Task: estimate the r2SCAN meta-GGA result for Zn9Pt2Ba3 in Immm.
Answer: ρλ along the worst axis 29.0 ×10⁻¹⁶ Ω m²

Task: estimate the r2SCAN+rVV10 with HSE06 band edges result for a Te-on-As antisite defect in Ga2CuAsTe2 in I-4m2.
Answer: transition level ε(0/+) measured from the VBM 0.93 eV and transition level ε(0/+) measured down from the CBM 0.01 eV